Formula, Space group, Functional, Cell volume per atom [Å^3/atom]
Cd2AsI, "I-42d, #122", HSE06+D3, 32.4